DFT results

formula	symmetry	system	method	remark	result
PbMoF₆	P312	-1.5% strain applied along the [0001] axis	DFT-HSE06	-	computed band gap 2.08 eV
Mg₃Pd₂PtZn₃	P-62m	-	DFT-r2SCAN	-	permittivity at 633 nm (ε1) -8.4; permittivity at 633 nm (ε2) 9.2
La₃Ru₂Al₃	C2/m	-	r²SCAN+D3(BJ)	-	volume 23.4 Å³/atom
perrierite-type Sr₄Ti₅Si₄O₂₂(001) surface	C2/m	terminated by 2 O, with Ti₄O₄ beneath, from the bulk band edges	DFT-HSE06	-	surface ionization energy 9.29 eV
alpha-tungsten trioxide	P4/ncc	-	DFT-r2SCAN	has imaginary modes	most imaginary phonon frequency -124 cm-1; highest phonon frequency 1077 cm-1
TiIr	Cmcm	-	DFT-r2SCAN	-	density 13.42 g/cm³; mean distance to the nearest neighbour 2.645 Å; lattice constant a 6.897 Å; lattice constant b 8.192 Å; lattice constant c 4.207 Å; shortest distance from Ir to another atom 2.635 Å
YRhGa4Al	P4/mmm	-	DFT-r2SCAN	-	states at the Fermi level per eV per atom of its element (Y 4d) 0.31; states at the Fermi level per eV per atom of its element (Rh 4d) 0.28; states at the Fermi level per eV per atom of its element (Ga 4s) 0.040; states at the Fermi level per eV per atom of its element (Ga 4p) 0.20; states at the Fermi level per eV per atom of its element (Al 3p) 0.19
Ta2Mn5AlB2	P4/mbm	-	DFT-r2SCAN	-	magnetisation 0.74 T; spin polarisation at Fermi level -46 %